{"compound": "La2CoH2 (lanthanum cobalt hydride)", "space_group": "I4/mmm", "method": "DFT-PBE", "magnetic moment [μB/atom]": 0.00}
{"compound": "SbAsTe3", "space_group": "P3m1", "method": "optB86b-vdW", "magnetic moment [μB/atom]": 0.00}
{"compound": "Tl2Pt3Se4 (thallium platinum selenide)", "space_group": "P2/m", "method": "r2SCAN+rVV10", "magnetic moment [μB/atom]": 0.00}
{"compound": "Ba2CoAs2 (barium cobalt arsenide)", "space_group": "C2/m", "method": "r2SCAN+rVV10", "magnetic moment [μB/atom]": 0.00}
{"compound": "AgScSe2", "space_group": "P3m1", "method": "r2SCAN+rVV10", "magnetic moment [μB/atom]": 0.00}
{"compound": "RbTlAlF5 (rubidium thallium aluminum fluoride)", "space_group": "P-6m2", "method": "DFT-r2SCAN", "magnetic moment [μB/atom]": 0.00}
{"compound": "Nb2SbH2Te3", "space_group": "Pm", "method": "DFT-r2SCAN", "magnetic moment [μB/atom]": 0.00}
{"compound": "Re47In", "space_group": "P-62m", "method": "DFT-r2SCAN", "magnetic moment [μB/atom]": 0.00}